When AgCdBeInTe₄ [No. 82] is calculated with r²SCAN, harmonic, at constant volume, the harmonic heat capacity at 298 K by r2SCAN is 188.8 J/(mol K).